Calculated properties

crystal, symmetry, case, theory, computed band gap E_g [eV]
AlNi5Re, P4/mmm, at the lattice parameters of MnNi5Al, rev-vdW-DF2, 0.0